Computed values

Cs<sub>2</sub>La<sub>2</sub>OSe<sub>3</sub> (P3m1) / GGA-PBEsol / lowest optical phonon frequency at Γ (imaginary shown as negative): 27.45 1/cm
Ti<sub>2</sub>O (dititanium oxide) (Pnnm) / r²SCAN / first-neighbor distance r(Ti–O): 2.10 Å
Na<sub>5</sub>SiAs<sub>3</sub> (P2<sub>1</sub>/c) / r²SCAN / inverse volume compressibility: 29.6 GPa
Ce<sub>4</sub>AmN<sub>5</sub> (I4/mmm) / r²SCAN / cerium 5d occupation number per atom: 1.6 / barycentre of the filled part of the Ce 5d band referenced to the Fermi energy: -2.75 eV / cerium 4f occupation number per atom: 1.0 / barycentre of the filled part of the Ce 4f band referenced to the Fermi energy: -1.06 eV / americium 6d occupation number per atom: 1.4 / barycentre of the filled part of the Am 6d band referenced to the Fermi energy: -2.64 eV